Computed values

compound, symmetry, method, density [g/cm³], energy above competing phases [meV/atom], cohesive energy [eV/atom]
Li3CaSiN3, P-1, DFT-r2SCAN, 2.66, 14, 4.28